Computed values

compound & symmetry & functional & result \\
\hline
Ga2GeSe & I-42d & r2SCAN+rVV10 & mean atomic volume 23 Å³ per atom \\
Cu4AuAl & C2/m & DFT-r2SCAN & mean interband ε″ (800–2500 nm) 24 \\
Cr$_{2}$AsPS$_{8}$ & Cm & rVV10 & bulk elastic modulus 34 GPa \\
K$_{2}$NiWO$_{2}$(PO$_{4}$)$_{2}$ & P4$_{1}$2$_{1}$2 & r2SCAN+U & bulk-to-shear modulus ratio 1.70; P-wave velocity V$_{P}$ 6.01 km/s; shear-wave speed c$_{s}$ 3.45 km/s; average acoustic velocity 3.83 km/s; T$_{D}$ 472 K; amorphous limit of the lattice thermal conductivity 1.2 W/(m K) \\